Simulation summary

crystal  symmetry  method  quasiparticle renormalization factor Z at the VBM  QP weight at the CBM
Fe2VAl  Fm-3m  GW (G₀W₀@HSE06)  0.72  0.73
AgSnF5  C2/c  GW (G₀W₀@r2SCAN)  0.77  0.86
Ba2Cu2HfSe5  C2/m  GW (G₀W₀@HSE06)  0.77  0.79